Formula, Symmetry, Functional, Result
Rb4LiCd3F12, Im-3m, r²SCAN, asymmetry parameter of the electric field gradient at Cd 0.00
CoIr₃, P4/mmm, r²SCAN, asymmetry parameter of the electric field gradient at Co 0.00
CaLa2Y2, P4/mbm, r²SCAN, asymmetry parameter of the electric field gradient at Y 0.43
ordered Sr₀.₂₅Ca₀.₇₅, C2/m, r²SCAN, asymmetry parameter of the electric field gradient at Sr 0.81
ordered GaSb₀.₂₅As₀.₇₅, P-43m, r²SCAN+rVV10, asymmetry parameter of the electric field gradient at As 0.00; magnitude of C_Q(As) 19.5 MHz; maximum arsenic nuclear quadrupole resonance (NQR) frequency 9.73 MHz
Ir₅TaW₄, P4/mmm, r²SCAN, asymmetry parameter of the electric field gradient at Ta 0.00
CaF₁₂Rb₄Zn₃, Im-3m, r²SCAN, asymmetry parameter of the electric field gradient at Zn 0.00; magnitude of C_Q(Zn) 9.60 MHz; maximum zinc nuclear quadrupole resonance (NQR) frequency 2.88 MHz
Au₄Ge₂Sc₃Si₂, Immm, r²SCAN, asymmetry parameter of the electric field gradient at Ge 0.99; magnitude of C_Q(Ge) 26.5 MHz; maximum germanium nuclear quadrupole resonance (NQR) frequency 4.04 MHz; silicon electric field gradient (V_zz) 2.19 ×10²¹ V/m²; asymmetry parameter of the electric field gradient at Si 0.59
BiPt₅Si, P4/mmm, r²SCAN, asymmetry parameter of the electric field gradient at Si 0.00; bismuth electric field gradient (V_zz) 23.4 ×10²¹ V/m²; asymmetry parameter of the electric field gradient at Bi 0.00; magnitude of C_Q(Bi) 239 MHz; maximum bismuth nuclear quadrupole resonance (NQR) frequency 39.8 MHz
AgAu₂Ba₈, C2/m, r²SCAN, asymmetry parameter of the electric field gradient at Ag 0.84
BaBi₄Cu₃O₁₂, Im-3, r²SCAN+U, asymmetry parameter of the electric field gradient at Cu 0.29; magnitude of C_Q(Cu) 39.5 MHz; maximum copper nuclear quadrupole resonance (NQR) frequency 20.0 MHz; oxygen electric field gradient (V_zz) -10.5 ×10²¹ V/m²; asymmetry parameter of the electric field gradient at O 0.58; magnitude of C_Q(O) 6.49 MHz
BiLa₅Pt₂, I4/mcm, r²SCAN, asymmetry parameter of the electric field gradient at Bi 0.00
LiCAF (LiCAF), -, r²SCAN, asymmetry parameter of the electric field gradient at Al 0.00; magnitude of C_Q(Al) 0.342 MHz; maximum aluminum nuclear quadrupole resonance (NQR) frequency 0.103 MHz; fluorine electric field gradient (V_zz) 6.04 ×10²¹ V/m²; asymmetry parameter of the electric field gradient at F 0.45
A-site-ordered perovskite Cu₃Mn₄O₁₂Sm, -, r²SCAN+U, asymmetry parameter of the electric field gradient at Mn 0.00; magnitude of C_Q(Mn) 8.78 MHz; maximum manganese nuclear quadrupole resonance (NQR) frequency 2.63 MHz; oxygen electric field gradient (V_zz) -8.21 ×10²¹ V/m²; asymmetry parameter of the electric field gradient at O 0.88; magnitude of C_Q(O) 5.08 MHz
Er₄Ge₆Ir₇, Im-3m, r²SCAN, asymmetry parameter of the electric field gradient at Ge 0.00
GaGe₂NiSr, I-4m2, r²SCAN, asymmetry parameter of the electric field gradient at Ga 0.00; magnitude of C_Q(Ga) 14.5 MHz; maximum gallium nuclear quadrupole resonance (NQR) frequency 7.26 MHz; germanium electric field gradient (V_zz) -8.27 ×10²¹ V/m²; asymmetry parameter of the electric field gradient at Ge 0.78; magnitude of C_Q(Ge) 39.2 MHz
CdO₁₂Rb₄U₃, Im-3m, r²SCAN, asymmetry parameter of the electric field gradient at U 0.00
BPt₂Rh₄Zr₂, I4/mmm, r²SCAN, asymmetry parameter of the electric field gradient at B 0.00
CuPdSi₂Sr, I-4m2, r²SCAN, asymmetry parameter of the electric field gradient at Cu 0.00; magnitude of C_Q(Cu) 3.79 MHz; maximum copper nuclear quadrupole resonance (NQR) frequency 1.90 MHz; silicon electric field gradient (V_zz) 1.93 ×10²¹ V/m²; asymmetry parameter of the electric field gradient at Si 0.05
CoIrMnW, Pmmm, r²SCAN, asymmetry parameter of the electric field gradient at Co 0.08
BInIr₂Rh, P4/mmm, r²SCAN, asymmetry parameter of the electric field gradient at Rh 0.00; indium electric field gradient (V_zz) -1.43 ×10²¹ V/m²; asymmetry parameter of the electric field gradient at In 0.00; magnitude of C_Q(In) 26.7 MHz; maximum indium nuclear quadrupole resonance (NQR) frequency 4.45 MHz
BeK₂Se₄V, Fddd, r²SCAN+rVV10, asymmetry parameter of the electric field gradient at V 0.14; magnitude of C_Q(V) 4.43 MHz; maximum vanadium nuclear quadrupole resonance (NQR) frequency 0.947 MHz; selenium electric field gradient (V_zz) 5.49 ×10²¹ V/m²; asymmetry parameter of the electric field gradient at Se 0.58
Ga₂Ir₂Li₂TaTi, P-4m2, r²SCAN, asymmetry parameter of the electric field gradient at Ta 0.00; magnitude of C_Q(Ta) 195 MHz; maximum tantalum nuclear quadrupole resonance (NQR) frequency 41.8 MHz
AuCr₂Te₄, Fd-3m, r²SCAN+rVV10, asymmetry parameter of the electric field gradient at Te 0.00
Bi₂MgSe₄, Fd-3m, r²SCAN+rVV10, asymmetry parameter of the electric field gradient at Se 0.00
Au₃Hf₂Pd₃, R32, r²SCAN, asymmetry parameter of the electric field gradient at Hf 0.00; palladium electric field gradient (V_zz) -7.57 ×10²¹ V/m²; asymmetry parameter of the electric field gradient at Pd 0.05
Br₆MnRb₂, Fm-3m, r²SCAN+U+rVV10, asymmetry parameter of the electric field gradient at Br 0.00; magnitude of C_Q(Br) 306 MHz; maximum bromine nuclear quadrupole resonance (NQR) frequency 153 MHz
NaLaPo2, R-3m, r²SCAN+rVV10, asymmetry parameter of the electric field gradient at Po 0.00
Bi₂PtZr₆, P-62m, r²SCAN, asymmetry parameter of the electric field gradient at Bi 0.00
Pt₂TaZn, P4/mmm, r²SCAN, asymmetry parameter of the electric field gradient at Ta 0.00; zinc electric field gradient (V_zz) -0.07 ×10²¹ V/m²; asymmetry parameter of the electric field gradient at Zn 0.00